Calculations on ScO3H3 (space group No. 148) with DFT-r2SCAN yield a hole effective mass m_h* in the (001) plane of 6.1 m0 and a c-axis hole effective mass of 9.1 m0. Calculations on CoBa2O4 (space group No. 14) with r2SCAN+U yield a c-axis hole effective mass of 4.2 m0 and a b-axis hole effective mass of 17 m0. With DFT-r2SCAN, we obtain for SrBiO3 (space group C2/c) a b-axis hole effective mass of 0.77 m0, a hole mass 6° off [101] of 0.95 m0 and a hole mass 7° off [10−1] of 3.4 m0. With DFT-r2SCAN, we obtain for orthorhombic AlDyO3 a hole effective mass along the a axis of 1.8 m0, a b-axis hole effective mass of 2.1 m0 and a c-axis hole effective mass of 3.9 m0. Calculations on RuRb2O4 (space group No. 62) with DFT-r2SCAN yield a b-axis hole effective mass of 43 m0. Calculations on RbMoO5PCl (space group No. 129) with r2SCAN+U yield a hole effective mass m_h* in the (001) plane of 4.4 m0. Calculations on ThAsO4Cl (space group No. 12) with DFT-r2SCAN yield a c-axis hole effective mass of 0.61 m0. Calculations on Mg2GeI6 (space group No. 162) with r2SCAN+rVV10 yield a hole effective mass m_h* in the (001) plane of 1.7 m0 and a c-axis hole effective mass of 0.95 m0. Calculations on Sn3BaS4 (space group No. 6) with r2SCAN+rVV10 yield a hole mass 10° off the ab-plane normal of 2.8 m0 and a m_h* perpendicular to that direction of 0.31 m0. Calculations on In3SeBr7 (space group No. 156) with r2SCAN+rVV10 yield a hole effective mass m_h* in the (001) plane of 17 m0 and a c-axis hole effective mass of 1.9 m0. With r2SCAN+U, we obtain for InCoSr3O6 (space group No. 167) a hole effective mass m_h* in the (001) plane of 6.2 m0 and a c-axis hole effective mass of 2.1 m0. Calculations on LaMg2CrH8 (space group P-3m1) with DFT-r2SCAN yield a hole effective mass m_h* in the (001) plane of 1.5 m0. With r2SCAN+rVV10, we obtain for HfSe2O6 (space group No. 146) a hole effective mass m_h* in the (001) plane of 1.9 m0 and a c-axis hole effective mass of 1.0 m0. Calculations on C5H6BrClN4 (space group No. 15) with r2SCAN+rVV10 yield a b-axis hole effective mass of 16 m0 and a m_h* (7° from a) of 26 m0. Calculations on NiY2F8 (space group No. 12) with r2SCAN+U yield a c-axis hole effective mass of 13 m0. With DFT-r2SCAN, we obtain for Cu2PO5H (space group No. 14) a hole effective mass at 18° from the normal to the bc plane of 4.3 m0, a b-axis hole effective mass of 8.1 m0 and an effective mass of holes at 18° to the c-axis of 12 m0. Calculations on Ti2ZrBa3O9 (space group No. 164) with DFT-r2SCAN yield a hole effective mass m_h* in the (001) plane of 2.0 m0 and a c-axis hole effective mass of 2.1 m0. Calculations on CuTlCl2F (space group No. 140) with DFT-r2SCAN yield a hole effective mass m_h* in the (001) plane of 0.55 m0 and a c-axis hole effective mass of 0.64 m0. With r2SCAN+rVV10, we obtain for InCuLa2Se4 (space group No. 63) a b-axis hole effective mass of 0.73 m0, a hole effective mass along the a axis of 0.88 m0 and a c-axis hole effective mass of 2.4 m0. With r2SCAN+rVV10, we obtain for Ti4InTe8 (space group No. 160) a hole effective mass m_h* in the (001) plane of 17 m0 and a c-axis hole effective mass of 24 m0. With r2SCAN+U, we obtain for TlFeTeO6 (space group P-31c) a hole effective mass m_h* in the (001) plane of 5.7 m0 and a c-axis hole effective mass of 12 m0. With r2SCAN+U, we obtain for CuNiS2O8 (space group No. 14) a m_h* (5° from a) of 1.7 m0, a hole mass 5° off the ab-plane normal of 7.4 m0 and a b-axis hole effective mass of 23 m0. Calculations on Gd4Te3Se4 (space group No. 12) with r2SCAN+rVV10 yield a b-axis hole effective mass of 0.55 m0, a hole mass 10° off [101] of 0.95 m0 and a hole mass 11° off [10−1] of 1.4 m0. Calculations on Co2Tl3LiCl8 (space group No. 164) with r2SCAN+U+rVV10 yield a hole effective mass m_h* in the (001) plane of 7.3 m0 and a c-axis hole effective mass of 29 m0.